DFT results

Compound & Space group & Case & Functional & Remark & net magnetization [μB per atom] & experiment \\
\hline
β-manganous sulfide & F-43m, No. 216 & - & BLYP & in its own antiferromagnetic order & 0.00 & - \\
PtBe5 intermetallic & F-43m, No. 216 & - & r2SCAN & - & 0.00 & - \\
ytterbium magnesium silicide Yb3Mg2Si3 & Cmcm, No. 63 & - & r2SCAN & the magnetic order is undecided & 0.06 & - \\
VRhAu intermetallic & I4mm, No. 107 & lattice fixed to that of NbRhAu & r2SCAN & - & 0.28 & - \\
gadolinium iron boride GdFe4B & P6/mmm, No. 191 & - & r2SCAN & - & 0.23 & - \\
Fe3Al & Fm-3m & -2% biaxial strain in the (111) plane & LDA & - & 0.77 & unstrained Fe3Al (Fm-3m): saturation moment per atom 1.3 μB \\
barium indium uranium sulfide Ba2InUS6 & P2_1/c, No. 14 & - & r2SCAN+rVV10 & - & 0.00 & - \\
hafnium tungsten nitride Hf3WN6 & I2_12_12_1, No. 24 & - & r2SCAN & - & 0.00 & - \\
thallium protactinium tungsten oxide Tl2PaWO6 & Fm-3m, No. 225 & - & r2SCAN & - & 0.10 & - \\
barium tungsten carbide BaWC2 & P2_1/c, No. 14 & - & r2SCAN+rVV10 & - & 0.00 & - \\
Li3MnVP3O12 & P-1, No. 2 & - & r2SCAN+U & - & 0.00 & - \\
FeRh4ZnCd2 & P4/mmm & - & rVV10 & not the ground state & 0.56 & - \\
lead titanium oxide Pb2TiO6 & Pbcn, No. 60 & - & r2SCAN & - & 0.00 & - \\
KGeP & R3m, No. 160 & - & HSE06+D3 & - & 0.00 & - \\
Mn6AlP4 & P-6m2 & - & r2SCAN & - & 0.00 & - \\
Sc15AuGe8Se32 & C2/m, No. 12 & - & r2SCANh & - & 0.00 & - \\